First-principles data

Crystal	Space group	Functional	Remark	ΔH_mix from the I4/mmm end members In and Al [meV per atom]
tetragonal AlIn3	I4/mmm	DFT-PBEsol	doubtful: the cell and its end members may not have kept one structure	107.5